Computed values

HSE06 with r2SCAN's spin-orbit shift run on MgBr2 on Bi2Te2S finished: computed energy gap of the top layer = 5.90 eV